Crystal & Space group & Functional & Result \\
\hline
MnCu$_2$TeO$_6$ & R3 & DFT (PBEsol) & cell volume V (hexagonal axes, Z = 3) 312.9 Å³ \\
CaMgS2 & Pmmn & MACE-MPA-0 (machine-learned potential) & volume of the conventional unit cell 174.3 Å³; number of formula units Z 2; volume per atom 21.79 Å³ \\